Computed values

We ran r²SCAN on hexagonal PdAs (P6$_3$/mmc) and found that its width of the hyperbolic frequency range is 0.00 eV and its avg. Im ε$_{inter}$ for λ from 800 to 2500 nm is 41. In the lab, CaSe (Fm-3m) shows a formation enthalpy of -368.4 kJ/mol, or -1.909 eV/atom. We ran rev-vdW-DF2 on rock salt CaSe and found that its formation energy from the elements is -2.1 eV atom⁻¹.